compound & space group & functional & result \\
\hline
intermetallic Ag$_4$Al$_5$ & P-1, No. 2 & DFT-r2SCAN & unit cell volume 147.4 Å³; number of formula units Z 1 \\
AgAlSnSe$_4$ (silver aluminum tin selenide) & I-4, No. 82 & BEEF-vdW & unit cell volume (Z = 2) 404.4 Å³; volume per atom 28.88 Å³ \\